DFT (r2SCAN) gives Mn₄NiC₂As (space group #187) (remark: another spin order may be lower) a net moment of 10.97 μB/formula unit.
DFT (r2SCAN) predicts that rocksalt lanthanum monoxide (space group #225) has a net moment of 0.00 μB/formula unit.
r²SCAN+rVV10 gives Rb₂LaPaSe₄ (space group #10) a net moment of 0.00 μB/formula unit.
DFT (r2SCAN) gives Sc₂Hf (space group #8) a net moment of 0.00 μB/formula unit.
r²SCAN+U predicts that CuNiMn2O6 (space group P1) has a net moment of 3.0 μB/formula unit.
r²SCAN+rVV10 predicts that KSiB₅ (space group #99) has a net moment of 0.00 μB/formula unit.
r²SCAN+rVV10 gives NiPtSi2Se2 (space group Pm) a net moment of 0.00 μB/formula unit.
DFT (r2SCAN) gives BaHf₆Ta₂Sb₄S₂₄ (space group #1) a net moment of 0.00 μB/formula unit.
DFT (r2SCAN) gives Cr₂Ir₂Co₂GaSi (space group #115) (remark: another spin order may be lower) a net moment of 7.01 μB/formula unit.
DFT (r2SCAN) gives NbRuIrSi (space group Cmc21) a net moment of 0.00 μB/formula unit.
DFT (r2SCAN) predicts that Fe₆SiGe₂ (space group #189) has a net moment of 13.17 μB/formula unit.
DFT (r2SCAN) predicts that Fe4Co (space group C2/m) has a net moment of 12.20 μB/formula unit.
r²SCAN+rVV10 predicts that Sc₂MgO (space group #166) has a net moment of 0.00 μB/formula unit.
DFT (r2SCAN) gives KSiP (space group #186) a net moment of 0.00 μB/formula unit.
DFT-PBEsol predicts that Y2VCu3 (space group R-3m) (remark: another spin order may be lower) has a net moment of 2.85 μB/formula unit.
DFT (r2SCAN) predicts that Cs₂Hf₁₂N₁₅ (space group #12) has a net moment of 0.00 μB/formula unit.